First-principles data

r2SCAN run on Si3O4BrCl3 [C2] finished: unit cell volume = 1193 Å³, number of atoms in the cell = 44, volume per atom = 27.11 Å³
HSE06 run on antifluorite magnesium germanide [#225] finished: unit cell volume = 259.6 Å³, number of formula units Z = 4
r2SCAN run on La2MoO6 (lanthanum molybdenum oxide) [#121] finished: unit cell volume = 298.3 Å³, number of atoms in the cell = 18
LDA run on Cd4SSeTe2 [P-42m] finished: unit cell volume = 236.5 Å³, number of atoms in the cell = 8, volume per atom = 29.56 Å³
GAM run on alpha-sodium aluminate finished: unit cell volume (hexagonal axes, Z = 3) = 117.8 Å³, volume per atom = 9.819 Å³
r²SCAN+rVV10 run on anti-Th3P4-type Nd4Sb3 finished: unit cell volume (28 atoms) = 846.7 Å³, volume per atom = 30.24 Å³
r²SCAN+rVV10 run on KBiO2 [C2/c] finished: unit cell volume = 294.7 Å³, number of atoms in the cell = 16
r2SCAN run on Ba2WO3F4 [#9] finished: unit cell volume (Z = 4) = 629.6 Å³, volume per atom = 15.74 Å³